According to N12, Ga2 P1 Zr6 [P-62m] has a unit cell volume (9 atoms) of 174.2 Å³ and a volume per atom of 19.36 Å³. At the LDA level, Bi1 Cs1 Na2 [Fm-3m] shows a cell volume V (16 atoms) of 507.5 Å³ and a volume per atom of 31.72 Å³. According to r2SCAN, ordered Hf0.5Ti0.5TaSi2 [Pmmm] has a unit cell volume of 126.0 Å³ and a number of atoms in the cell of 8. At the r2SCAN+rVV10 level, 1T-TiTe2 [P-3m1] shows a unit-cell volume of 82.24 Å³, a number of atoms in the cell of 3 and a volume per atom of 27.41 Å³. At the r2SCAN level, ordered Ba0.5Sr0.5PdAl2 [Amm2] shows a unit cell volume of 378.1 Å³, a number of atoms in the cell of 16 and a volume per atom of 23.63 Å³. According to PBEsol, ordered In0.5Al0.5P0.5As0.5 [Pmm2] has a volume of the unit cell (4 atoms) of 95.95 Å³. At the PBE level, Bi5 Mn1 Ti2 V8 [I422] shows a unit-cell volume (32 atoms) of 584.0 Å³ and a volume per atom of 18.25 Å³. According to optB86b-vdW, SrCaF2 [R-3m] has a conventional cell volume (hexagonal axes) of 275.6 Å³, a number of atoms in the cell of 12 and a volume per atom of 22.97 Å³.